CoHfSnO6 [P321, trigonal] by r2SCAN+U+rVV10 => largest atomic moment 0.96 μB, magnetisation 0.00 T, lead of parallel spins over the best other order -6 meV per magnetic atom
Fe3(AsO3)(AsO4)2 [P1, triclinic] by r2SCAN+U => largest atomic moment 3.83 μB, magnetisation 0.00 T, lead of parallel spins over the best other order -30.8 meV per magnetic atom
Mg16Cr7AsN24 [Pm, monoclinic] by r2SCAN meta-GGA (remark: the magnetic order is undecided) => largest atomic moment 0.90 μB, magnetisation 0.14 T
CsTa3MoSi8N16 [Pmm2, orthorhombic] by r2SCAN meta-GGA (remark: the magnetic order is undecided) => largest atomic moment 0.06 μB, magnetisation 0.01 T, size of the spin polarisation at Fermi level 18 %